Calculated properties

formula; functional; result
Cu2O(110)/Sc2Te3(001); r2SCAN+rVV10; closest atomic contact across the interface 2.00 angstrom
Ag(100)/Ba5Sb4(100); r2SCAN+rVV10; "closest atomic contact across the interface 2.89 angstrom; interface dipole potential step ΔV 0.294 eV"
CaTi2O4(001)/BaSnO3(100); r2SCAN+rVV10; "closest atomic contact across the interface 2.19 angstrom; interface dipole potential step ΔV -0.24 eV"
Pt2Si(100)/CrN(100); r2SCAN+rVV10; "closest atomic contact across the interface 1.78 angstrom; interface dipole potential step ΔV 1.28 eV"
ZrSi2(021)/AlInP2(112) [zincblende (110)]; r2SCAN+rVV10; "closest atomic contact across the interface 2.18 angstrom; interface dipole potential step ΔV 0.50 eV"
Hf3Ge2(110)/CuBSe2(110); r2SCAN+rVV10; "closest atomic contact across the interface 2.11 angstrom; interface dipole potential step ΔV -0.24 eV"
Nb3Sn(100)/SiO2(001) [P4_12_12]; r2SCAN+rVV10; closest atomic contact across the interface 1.98 angstrom
P63/mmc Ru(0001) on R-3c Al2O3(0001); r2SCAN+rVV10; "closest atomic contact across the interface 2.38 angstrom; interface dipole potential step ΔV 1.93 eV"
Hf(0001)/GaP(110); r2SCAN+rVV10; "closest atomic contact across the interface 2.44 angstrom; interface dipole potential step ΔV 0.02 eV"
YGe(010)/AgCu2PS4(010); r2SCAN+rVV10; "closest atomic contact across the interface 2.38 angstrom; interface dipole potential step ΔV -2.64 eV"
RbAgO(100)/Si(111), coincidence cell 2; r2SCAN+rVV10; closest atomic contact across the interface 1.59 angstrom
HoRh(110)/TlBiTe2(10-14); r2SCAN+rVV10; "closest atomic contact across the interface 2.63 angstrom; interface dipole potential step ΔV -0.612 eV"